Computed values

formula & space group & theory & gravimetric heat capacity (T = 300 K) [J g⁻¹ K⁻¹] \\
\hline
YSc3O6 & Ia-3 & r2SCAN meta-GGA & 0.612 \\
chalcopyrite-type zinc tin diphosphide & - & r2SCAN meta-GGA & 0.365 \\
BaY2PdO5 & P4/mbm & r2SCAN meta-GGA & 0.382 \\
barium chromium niobium oxide (Ba2CrNbO6) & P6_3/mmc, #194 & r2SCAN+U & 0.394 \\
X2-lutetium monosilicate & C2/c, #15 & r2SCAN meta-GGA & 0.317 \\
zircon-type scandium orthovanadate & I4_1/amd, #141 & r2SCAN meta-GGA & 0.692 \\
BaSi4O9 & P321, #150 & r2SCAN meta-GGA & 0.550 \\